DFT results

AgCd2InSe4 [I-42m], Sn on In's site; HSE06; (+1/0) charge transition level above the VBM: 1.18 eV; (+1/0) charge transition level below the CBM: 0.01 eV
K3B6O10Br [R3m, No. 160], V_{Br} center; HSE06; (+1/0) charge transition level above the VBM: 4.70 eV; (+1/0) charge transition level below the CBM: 1.95 eV; (0/-1) charge transition level above the VBM: 6.27 eV; (0/-1) charge transition level below the CBM: 0.38 eV
Ag2BiO3 [Pnn2], N on O's site, site 4c at 0.2 0.82 0.82; HSE06; (+2/-1) charge transition level above the VBM: 0.39 eV; (+2/-1) charge transition level below the CBM: 1.19 eV
MgGa2O4 [P4_122, No. 91], V_{Mg} center; HSE06; (-1/-2) charge transition level above the VBM: 1.70 eV; (-1/-2) charge transition level below the CBM: 3.06 eV